Simulation summary

1. Fr2BaCl4 [I4/mmm]: PET-MAD-S 1.6 (machine-learned potential) elastic constant C11 33.39 GPa, elastic constant C12 2.56 GPa, elastic constant C13 3.47 GPa, elastic constant C33 19.93 GPa, elastic constant C44 -23.57 GPa
2. amorphous B61C31N8 at 1.539 g/cm³: r²SCAN+rVV10 (remark: a learned potential made the glass; this method failed its lab check; its conductivities tend to be low) Allen-Feldman thermal conductivity (600 K) 1.53 W/(m K)
3. Fr4InSbCl12 [P4/mmm]: r²SCAN+rVV10 energy above hull 0.0 meV/atom, density 4.55 g/cm³, formation energy with spin-orbit coupling -1.760 eV/atom
4. TiCo3 [R-3m], constrained to the WCo3 lattice: GGA-PBEsol density of states within about 0.4 eV of the Fermi level 1.300 states/eV per atom, spin polarisation near the Fermi level -44.22 %, largest spin moment on one atom 1.027 μB
5. Ti4PbSiC2 [P-6m2]: MS1 volume 14.2 Å³ per atom
6. ThCuSbSe [P21/c]: r²SCAN volume 23.5 Å³ per atom
7. MoO2Cl2, H substituting for O (site 2 of 2) in a sheet, 1 in 8: HSE (remark: doubtful: the result may have an error that comes from the set-up or the analysis) largest spin moment on one atom 0.443 μB
8. bodieite (Bi2(SO4)(TeO3)2), V_O, Wyckoff site 8f, x = 0.08, y = 0.01, z = 0.3, optimal growth conditions for forming this defect: r²SCAN with HSE06 band edges (remark: further charges may be stable; From another starting structure this defect rearranged the whole cell, so a lower form exists, its energies are upper limits, and its levels may be wrong) formation energy with Fermi level at valence band top (charge +2) -3.06 eV, formation energy with Fermi level at valence band top (charge +1) -0.63 eV, formation energy with Fermi level at valence band top (charge 0) 1.05 eV
9. TlInBr4 [P2/c]: r²SCAN+rVV10 energy above hull 25 meV/atom, cohesive energy 2.80 eV/atom, density 5.04 g/cm³, formation energy with spin-orbit coupling -0.944 eV/atom
10. BiCrWO6 [P42nm]: r²SCAN+U electron mass (in the ab plane) 3.5 m_e, electron mass (along c) 15 m_e
11. Cu2SiTe3 [Cc], T = 300 K: r²SCAN+rVV10 cubic forces at classical thermal displacements percent of harmonic 22, four phonon percent of heat carrying phonons scattering 13
12. SrIr2SiAs [I4mm]: r²SCAN width of hyperbolic range 0.00 eV, mean interband ε2 from 800 to 2500 nm 22
13. uranyl difluoride [R-3m]: r²SCAN hole mass (harmonic mean over directions) 4.020 m_e
14. AgIn0.5Sc0.5O2 [R-3m], random substitutional alloy: HSE theoretical band gap with spin-orbit coupling 2.59 eV, least direct gap at the points calculated 4.56 eV, theoretical gap bowing 0.19 eV
15. zinc thioaluminate(110) surface [I-4], terminated by half a layer of AlS2, with ZnAlS2 beneath, from the bulk band edges: HSE surface electron affinity 3.69 eV
16. Sr2Zn3Al4Ge [P-4m2]: r²SCAN resistivity times mean free path along worst axis 32.4 ×10⁻¹⁶ Ω m²
17. Ni4ZnCuAl2 [Cmmm]: N12 density of states within about 0.2 eV of the Fermi level 0.379 states/eV per atom
18. CaMgZn2Al [I-4m2]: SG4 volume 20.3 Å³ per atom
19. Li2AcPuSe4 [P2/m]: r²SCAN+rVV10 nearest neighbours (Li–Se) 2.85 Å, nearest neighbours (Pu–Se) 2.94 Å, nearest neighbours (Ac–Se) 3.06 Å
20. C4Cl3CoO4Ge [R3], under an applied pressure of 0.5 GPa: rev-vdW-DF2 (remark: doubtful) hole mass (harmonic mean over directions) 7.661 m_e
21. Cu2CdSiTe4 [Aem2]: HSE energy of formation -0.21 eV per atom
22. CuAu-ordered CuAlSe2 [P-4m2]: RPA@r²SCAN energy of formation -0.83 eV per atom
23. TiSi2O6 [C2/c], p-type carriers: HSE06 + SOC highest power factor over relaxation time (300 K) 12 ×10¹⁰ W/(m K² s), highest power factor over relaxation time (600 K) 18 ×10¹⁰ W/(m K² s), highest power factor over relaxation time (900 K) 22 ×10¹⁰ W/(m K² s)
24. SrMg3Si2 [C2/m], T = 600 K: r²SCAN cubic forces at classical thermal displacements percent of harmonic 29, four phonon percent of heat carrying phonons scattering 9, tunnelling percent of conductivity 27
25. KMgP [P4/nmm], holes: HSE06 + SOC Seebeck coefficient at 900 K (doping 1e+18 per cm³) 780 μV/K, Seebeck coefficient at 900 K (doping 1e+19 per cm³) 582 μV/K, Seebeck coefficient at 900 K (doping 1e+20 per cm³) 384 μV/K, Seebeck coefficient at 900 K (doping 1e+21 per cm³) 195 μV/K
26. VW8 [I4/mmm], (100) surface, 4.7 Å film: HISS (remark: doubtful: it includes the strain energy of another functional's geometry) surface energy 4.73 J/m²
27. Cs4Au3 [I-43d]: r²SCAN interband ε2 (3 eV) 0.73, interband ε2 (5 eV) 5.1
28. K3PtO2 [Pnnm]: r²SCAN Neel temperature 1.8 K, mean field temperature 4.6 K, Curie Weiss temperature 1.7 K, magnon bandwidth 4.0 meV, fastest magnon speed 0.88 km/s
29. Mg2ScSn [P4/mmm], under an applied pressure of 2 GPa: DFT-LDA density of states within about 0.2 eV of the Fermi level 0.361 states/eV per atom, mean Fermi velocity 6.492 10⁵ m/s
30. La6Fe [Pnma]: r²SCAN mean Bader charge (La) 0.28 e, mean Bader charge (Fe) -1.68 e
31. Tl2SCl6 [Fm-3m]: GGA-PBEsol lowest optical phonon at the zone centre (negative if imaginary) 27.97 cm⁻¹, mean electronic relative permittivity 5.162, long-wavelength refractive index (mean over directions) 2.272, birefringence (extraordinary less ordinary index) 0.000
32. CaCrZr2N4 [Cmcm]: r²SCAN states at the Fermi level per eV per atom of its element (Ca 3d) 0.092, states at the Fermi level per eV per atom of its element (Cr 3d) 0.81, states at the Fermi level per eV per atom of its element (Zr 4d) 0.41, states at the Fermi level per eV per atom of its element (N 2p) 0.12